| Formula | Space group | System | Method | Result |
|---|---|---|---|---|
| MgZnPtO4 | Imma | (001) surface plane, outermost layer Pt2O4, subsurface Zn and, on the other side, outermost layer Zn, subsurface 2 O | r²SCAN | average surface energy 1.52 J/m^2; E_SS − E_V (filled surface states) 0.27 eV; offset of the empty surface band minimum below the bulk CBM 0.39 eV; average tensile surface stress (τ_11 + τ_22)/2 1.5 N/m |
| GeNTe | C2/m | - | r2SCAN+rVV10 | formation energy 0.03 eV atom⁻¹ |
| Rb2GdF5 | Pnma | - | r²SCAN | EFG V_zz (Rb) 3.13 ×10²¹ V/m²; EFG asymmetry parameter η at the Rb site 0.74; absolute value of eQV_zz/h at the rubidium nucleus 10.1 MHz; frequency of the uppermost Rb NQR line 5.50 MHz; EFG V_zz (Gd) -11.1 ×10²¹ V/m²; EFG asymmetry parameter η at the Gd site 0.34 |
| Mn3N | P6322 | (11-21) surface plane | r²SCAN | electron work function 4.07 eV |